First-principles data

blue gold (AuIn<sub>2</sub>)
functional: DFT (PBE)
volume of the unit cell (Z = 4): 302.1 Å³

Ta3O7F [Cmmm]
functional: r2SCAN meta-GGA
unit-cell volume: 267.5 Å³
number of formula units Z: 2

CaCu<sub>4</sub>Sn<sub>2</sub> [No. 140]
functional: r2SCAN meta-GGA
unit cell volume (28 atoms): 498.4 Å³

8H-ZnS [P63mc]
functional: Stillinger-Weber (force field)
volume of the unit cell: 316.0 Å³
number of atoms in the cell: 16

Mn<sub>2</sub>ZrWO<sub>8</sub> [No. 65]
functional: r2SCAN+rVV10
remark: not the ground state
unit cell volume: 272.6 Å³
number of atoms in the cell: 24

IrWO<sub>5</sub> [No. 38]
functional: DFT (PBE)
unit-cell volume: 187.2 Å³
number of atoms in the cell: 14

tetragonal yttrium dicarbide [No. 139]
functional: DFT (PBE)
unit cell volume: 83.73 Å³
number of atoms in the cell: 6
volume per atom: 13.95 Å³

MnCoCl3I [P1]
functional: PET-OMat-S (machine-learned potential)
remark: not the ground state
unit cell volume (Z = 1): 203.6 Å³